crystal, space group, theory, remark, second-order elastic constant C11 [GPa], second-order elastic constant C12 [GPa], second-order elastic constant C13 [GPa], second-order elastic constant C33 [GPa], second-order elastic constant C44 [GPa]
rhombohedral CNNaSe, "R3m, #160", DFT (PBEsol), doubtful: the cell is unstable against strain in DFT, 12.53, 14.87, 13.37, 52.19, -12.35